| Compound | Symmetry | Theory | Remark | Result |
|---|---|---|---|---|
| C14 ScFe2 | P63/mmc | r2SCAN | - | net moment 3.4 μB/formula unit |
| Sb2RuFeO6 | R3, rhombohedral | LDA+U | another spin order may be lower | magnetic moment per formula unit 4.00 μB |
| NaFeSn2O6 | Pm | r2SCAN+U | - | net moment per formula unit 0.00 μB |
| InNi2Nd2 | Cmmm, orthorhombic | r2SCAN | 4f moments left out | net magnetic moment 0.00 μB per formula unit |
| VFe2N3 | P3m1, trigonal | PBE | another spin order may be lower | total spin moment 0.77 μB per formula unit |
| Sn2In6Cu3Li3S14 | P1, triclinic | r2SCAN+rVV10 | - | total magnetic moment per formula unit 0.00 μ_B |
| Ba2SnTcO6 | P4/mmm | HSE06 | - | total magnetic moment 0.00 μB per formula unit |
| K2BaOTe | Imma | HSE06+D3 | - | total magnetic moment 0.00 μB/formula unit |
| Cu6LaSi2 | P4/mmm, tetragonal | r2SCAN | - | magnetic moment per formula unit 0.00 μB |
| Ag2SrRaRb4 | R3m, rhombohedral | r2SCAN+rVV10 | - | magnetic moment 0.00 μB per formula unit |
| L12-ordered Pt3Co | - | HSE06 | - | magnetic moment 3.30 μB per formula unit |
| UCaTl2Te4 | P2/m, monoclinic | r2SCAN+rVV10 | - | total spin moment per formula unit 0.00 μB |
| PdTiAs | P-62m, hexagonal | r2SCAN+rVV10 | - | magnetic moment 0.00 μB per formula unit |
| B1 MgSe | - | r2SCAN | - | net magnetic moment 0.00 μB per formula unit |
| Mn2CsTe2 | Fmmm, orthorhombic | r2SCAN | - | total magnetic moment per formula unit 0.00 μ_B |
| Lu4Pd3 | I4/mmm | r2SCAN | - | total spin moment 0.00 μB per formula unit |
| PuBr3-type NdBr3 | - | B1WC | other calculations of this phase find no net moment | total magnetic moment 3.0 μB/formula unit |
| VZrO4 | P2/c, monoclinic | r2SCAN | the magnetic order is undecided | magnetic moment 1.00 μB per formula unit |
| grossular garnet Al2Ca3Si3O12 | - | r2SCAN+rVV10 | - | total spin moment 0.00 μB/formula unit |
| Ti3CrFe2N | Fd-3m | r2SCAN | - | magnetic moment per formula unit 0.11 μB |
| SnRb2Te4 | P2_1/c, monoclinic | r2SCAN+rVV10 | - | total spin moment 0.00 μB per formula unit |
| Cu2CdGeS4 | I-42m | r2SCAN | - | total magnetic moment 0.00 μB per formula unit |
| SnTlNaO4 | Pnma, orthorhombic | r2SCAN | - | total spin moment 0.00 μB per formula unit |
| RhMn2I6 | C2/m, monoclinic | r2SCAN+U+rVV10 | - | net moment per formula unit 0.00 μB |